Simulation summary

Cd7Pb2 (R-3m, rhombohedral) was studied in r²SCAN, where its magnetic moment per formula unit equals 0.00 μB.
MnFeVO4 (Imma, orthorhombic) was studied in r²SCAN, where its magnetic moment per formula unit equals 2.00 μB.
Within r2SCAN+rVV10, CrPt4NiP (P4/mmm) (remark: another spin order may be lower) is found to have a magnetic moment per formula unit of 3.28 μB.
PdCd (P4/mmm, tetragonal) was studied in PBE, where its magnetic moment per formula unit equals 0.00 μB.
manganese silicide (P4/mmm, tetragonal) was studied in r²SCAN, where its magnetic moment per formula unit equals 0.00 μB.
GdPt2GeSi (P4/nmm, tetragonal) was studied in PBE+U (remark: another spin order may be lower), where its magnetic moment per formula unit equals 7.27 μB.
Within optB86b-vdW, InSbSeS2 (R-3m) is found to have a magnetic moment per formula unit of 0.00 μB.
Within LDA, UCdNAs (R-3m, rhombohedral) (remark: another spin order may be lower) is found to have a magnetic moment per formula unit of 0.94 μB.
Within LDA, NiPd (R-3m) is found to have a magnetic moment per formula unit of 0.92 μB.
Within r2SCAN+rVV10, PrSmS3 (Pnma, orthorhombic) (remark: 4f moments left out) is found to have a magnetic moment per formula unit of 0.00 μB.
Ag2InAlTe4 (I-4) was studied in r2SCAN+rVV10, where its magnetic moment per formula unit equals 0.00 μB.
Within PBE, Mn2AsCl (P4mm, tetragonal) is found to have a magnetic moment per formula unit of 0.00 μB.
Within r²SCAN, LiRuO3 (R3c, rhombohedral) is found to have a magnetic moment per formula unit of 3.0 μB.
Ba2MgP2 (Ibam, orthorhombic) was studied in r2SCAN+rVV10, where its magnetic moment per formula unit equals 0.00 μB.
Within HSE06+D3, Ce15B8N25 (R-3c, rhombohedral) is found to have a magnetic moment per formula unit of 9.00 μB.
Within WC, TiMn2Cd (P4/mmm, tetragonal) (remark: doubtful; another spin order may be lower) is found to have a magnetic moment per formula unit of 3.85 μB.
R-116 (C2/m, monoclinic) was studied in r2SCAN+rVV10, where its magnetic moment per formula unit equals 0.00 μB.
Within r2SCAN+rVV10, Tl2Pb2Te3 (Fdd2, orthorhombic) is found to have a magnetic moment per formula unit of 0.00 μB.
Within rev-vdW-DF2, NiCoN2Cl2 (Amm2, orthorhombic) (remark: not the ground state) is found to have a magnetic moment per formula unit of 0.62 μB.
Within r²SCAN, La4ThPo5 (I4/m, tetragonal) is found to have a magnetic moment per formula unit of 0.00 μB.
orthoferrite YFO was studied in HSE06+D3 (remark: in its own antiferromagnetic order), where its magnetic moment per formula unit equals 0.00 μB.
Al72SbO72N23 (P3m1) was studied in r²SCAN, where its magnetic moment per formula unit equals 0.00 μB.
Within AM05, Co3Pd2Ge3 (P3m1, trigonal) (remark: another spin order may be lower) is found to have a magnetic moment per formula unit of 2.02 μB.
CeMg2H7 (P41212) was studied in r²SCAN, where its magnetic moment per formula unit equals 1.0 μB.
C15 NbCr2 (Fd-3m, cubic) was studied in optB88-vdW, where its magnetic moment per formula unit equals 0.00 μB.
Within WC, TiFeCoPt (P4mm) (remark: another spin order may be lower) is found to have a magnetic moment per formula unit of 3.36 μB.
CsFeS2 (Immm, orthorhombic) was studied in PBE (remark: doubtful: it relaxed to a cell whose proportions differ from the given one's by over 8%), where its magnetic moment per formula unit equals 0.00 μB.
YbMnGe (Pnma, orthorhombic) was studied in r²SCAN, where its magnetic moment per formula unit equals 0.00 μB.
Sr2CoPt3Si4 (P-4m2, tetragonal) was studied in r²SCAN (remark: another spin order may be lower), where its magnetic moment per formula unit equals 1.16 μB.
Within r2SCANh, Cu4SiAs2P6 (P-1, triclinic) is found to have a magnetic moment per formula unit of 0.00 μB.
Within r²SCAN, Co6GeB2 (Immm, orthorhombic) is found to have a magnetic moment per formula unit of 7.25 μB.
TlGa5(OH)6F12 (P-1, triclinic) was studied in r²SCAN, where its magnetic moment per formula unit equals 0.00 μB.